Calculated properties

We ran r2SCAN+U on Sr3CaFe4O12 (space group Amm2, No. 38) and found that its 3d orbital population per Fe atom (occupied states) is 5.6, its band center ε_3d − EF of occupied Fe states is -6.10 eV, its 2p orbital population per O atom (occupied states) is 5.1 and its band center ε_2p − EF of occupied O states is -2.69 eV.